{"formula": "RbTlPb2Cl6", "sg": "R3", "case": "on the lattice of KTlPb2Cl6", "xc": "GGA-PBEsol", "lowest q = 0 optical phonon frequency ν_opt (minus sign if imaginary) [cm-1]": 37.67}
{"formula": "La2H2Te2SeS", "sg": "Pm", "xc": "rev-vdW-DF2", "atomic volume [Å³/atom]": 27}
{"formula": "HfMnFe", "sg": "Imma", "xc": "r²SCAN", "remark": "metallic, and in good metals electrons carry most of the heat", "B/G": 1.55, "vl [km s⁻¹]": 4.68, "transverse speed of sound [km s⁻¹]": 2.76, "mean sound velocity vm [km s⁻¹]": 3.06, "Debye characteristic temperature [K]": 372, "minimum lattice thermal conductivity κ_min [W m⁻¹ K⁻¹]": 0.95}
{"formula": "CmNi2Pt3", "sg": "P6/mmm", "xc": "r²SCAN", "formation energy with SOC [eV atom⁻¹]": -0.614, "density of states at the Fermi energy including spin-orbit interaction [per eV per atom]": 0.82}